Simulation summary

Crystal; Symmetry; System; Theory; Remark; ΔH_f [eV atom⁻¹]
Al2TeSe4; I4/m; -; r2SCAN+rVV10; -; -0.72
tetragonal Ti3Pd; I4/mmm; -; TPSS; -; -0.22
LaZrBi; P4/nmm; -; PBEsol; -; -0.64
ScTi2Mn; P4/nmm; -; r2SCAN; -; -0.06
cubic RuCu2Al; F-43m; -; r2SCAN; -; -0.18
KNa2InCl4; P2/m; -; r2SCAN+rVV10; -; -1.86
triclinic MnZnF4; P-1; -; HSE06; not the ground state; -2.70
tetragonal LaGa3O6; P4_2/nmc; spin polarisation off; r2SCAN+U; -; -2.54
cubic MgSrRh4; F-43m; -; PBEsol; -; -0.16
SrEuCa2Mg2P2As2; Cm; 1 + 1 superlattice; MACE-MPA-0 (machine-learned potential); -; -1.08
tetragonal Sc5Co4Pb; P4/mmm; -; LDA; -; -0.42
orthorhombic Fe3Co3Si2; Pmmm; -; r2SCAN; -; -0.32
tetragonal Pd5ZnAs; P4/mmm; -; r2SCAN; -; -0.43
orthorhombic In2Al; Fddd; -; PET-MAD-S 1.6 (machine-learned potential); -; 0.08
LaLu2AlO6; Pmn21; -; r2SCAN; -; -3.46
orthorhombic BaGa2UCl8; Pmmm; -; r2SCAN+rVV10; -; -1.89
Ag3AuS2; R32; -; r2SCAN+D4; -; -0.13
BaPd2SnSb; P21/m; -; r2SCAN; -; -0.83
RbAgC2; P42/mmc; -; PET-MAD-S 1.6 (machine-learned potential); -; 0.29
ZnSc2GaZrN5; P3m1; -; r2SCAN; -; -1.45
orthorhombic La2AlSi2; Immm; -; r2SCAN+D3(BJ); -; -0.70
Cd2Hg2S3Te; Pmmm; -; SevenNet-l3i5 (machine-learned potential); -; -0.20
Sc4RuCuAgGa; R3m; 1 + 1 superlattice; r2SCAN; -; -0.50
Na2(BH4)F; R3m; -; r2SCAN; -; -0.94